DFT results

Al8B4C3 (#167) / HSE06 / calculated direct band gap 1.56 eV
(110)-oriented Au2TiAl surface (#225) / r²SCAN / E_vac − EF 4.62 eV
Mg0.938V0.062S (#225), random solid solution / r²SCAN / ⟨dNN(Mg–S)⟩ 2.60 angstrom / ⟨dNN(V–S)⟩ 2.57 angstrom
PmTbIn2Te4 (P2/m) / r2SCAN+rVV10 / free-carrier plasma frequency 0.42 eV / root-mean-square Fermi velocity 3.01 ×10⁵ m/s / min. plasma freq. 0.42 eV / largest principal plasma frequency 0.43 eV / product of resistivity and electron mean free path along the most favourable axis 876 ×10⁻¹⁶ Ω m²
SrCe3V4O16 (P-4m2) / HSE06 / maximum absolute site-projected moment within Ce spheres 0.70 μ_B
Na2NiCrF7 (#74) / r2SCAN+U / magnetic moment 0.09 μ_B/atom
NbRhCo2Ni2 (#44) / PBEsol / mean atomic volume 11.9 Å3/atom
CsRbZnTe (F-43m) / WC / mean atomic volume 37.4 Å3/atom